C12H12CoN10O10S2 (P-1) was studied in r2SCAN+rVV10, where its K/μ equals 2.29, its longitudinal elastic wave velocity (vl) equals 3.84 km/s, its transverse acoustic velocity equals 2.02 km/s, its average sound velocity equals 2.26 km/s, its Debye temperature TD equals 306 K and its κph,min equals 0.91 W/m·K.

La3AgZn2 (P4/mmm, tetragonal) was studied in r²SCAN (remark: metallic, and in good metals electrons carry most of the heat), where its K/μ equals 2.27, its longitudinal elastic wave velocity (vl) equals 3.45 km/s, its transverse acoustic velocity equals 1.82 km/s, its average sound velocity equals 2.03 km/s, its Debye temperature TD equals 202 K and its κph,min equals 0.44 W/m·K.

Within r2SCAN+rVV10, gold monosulfide (C2/m, monoclinic) is found to have a K/μ of 2.32, a longitudinal elastic wave velocity (vl) of 2.57 km/s, a transverse acoustic velocity of 1.35 km/s, an average sound velocity of 1.51 km/s, a Debye temperature TD of 162 K and a κph,min of 0.38 W/m·K.

VMnRh2 (P4/mmm, tetragonal) was studied in r²SCAN (remark: metallic, and in good metals electrons carry most of the heat), where its K/μ equals 2.37, its longitudinal elastic wave velocity (vl) equals 5.40 km/s, its transverse acoustic velocity equals 2.81 km/s, its average sound velocity equals 3.14 km/s, its Debye temperature TD equals 392 K and its κph,min equals 1.1 W/m·K.

Ta6NbAl (Pm-3, cubic) was studied in r²SCAN (remark: metallic, and in good metals electrons carry most of the heat), where its K/μ equals 2.63, its longitudinal elastic wave velocity (vl) equals 4.54 km/s, its transverse acoustic velocity equals 2.28 km/s, its average sound velocity equals 2.56 km/s, its Debye temperature TD equals 291 K and its κph,min equals 0.74 W/m·K.

Ag3AuTe2 (P-1, triclinic) was studied in r2SCAN+rVV10 (remark: metallic, and in good metals electrons carry most of the heat), where its K/μ equals 2.53, its longitudinal elastic wave velocity (vl) equals 2.36 km/s, its transverse acoustic velocity equals 1.20 km/s, its average sound velocity equals 1.34 km/s, its Debye temperature TD equals 140 K and its κph,min equals 0.32 W/m·K.

RuPS (P2_1/c, monoclinic) was studied in r²SCAN, where its K/μ equals 1.43, its longitudinal elastic wave velocity (vl) equals 7.69 km/s, its transverse acoustic velocity equals 4.63 km/s, its average sound velocity equals 5.12 km/s, its Debye temperature TD equals 617 K and its κph,min equals 1.5 W/m·K.

Ti8Al4CN3 (P-3m1, trigonal) was studied in r²SCAN (remark: metallic, and in good metals electrons carry most of the heat), where its K/μ equals 1.27, its longitudinal elastic wave velocity (vl) equals 8.83 km/s, its transverse acoustic velocity equals 5.47 km/s, its average sound velocity equals 6.03 km/s, its Debye temperature TD equals 759 K and its κph,min equals 2.0 W/m·K.

Within r²SCAN, PrIr2Ge2 (P4/nmm, tetragonal) (remark: metallic, and in good metals electrons carry most of the heat) is found to have a K/μ of 2.83, a longitudinal elastic wave velocity (vl) of 4.51 km/s, a transverse acoustic velocity of 2.21 km/s, an average sound velocity of 2.48 km/s, a Debye temperature TD of 280 K and a κph,min of 0.71 W/m·K.

Within r2SCAN+rVV10, ordered Mg0.25Hg0.75Se (I-42m, tetragonal) is found to have a K/μ of 3.89, a longitudinal elastic wave velocity (vl) of 3.18 km/s, a transverse acoustic velocity of 1.39 km/s, an average sound velocity of 1.57 km/s, a Debye temperature TD of 154 K and a κph,min of 0.36 W/m·K.

Zr2V3Ru (P6_3/mmc, hexagonal) was studied in r²SCAN (remark: metallic, and in good metals electrons carry most of the heat), where its K/μ equals 3.45, its longitudinal elastic wave velocity (vl) equals 5.54 km/s, its transverse acoustic velocity equals 2.53 km/s, its average sound velocity equals 2.86 km/s, its Debye temperature TD equals 334 K and its κph,min equals 0.91 W/m·K.

Within r²SCAN, Zr4MoIr3 (I4/mmm) (remark: metallic, and in good metals electrons carry most of the heat) is found to have a K/μ of 2.61, a longitudinal elastic wave velocity (vl) of 4.97 km/s, a transverse acoustic velocity of 2.50 km/s, an average sound velocity of 2.81 km/s, a Debye temperature TD of 320 K and a κph,min of 0.81 W/m·K.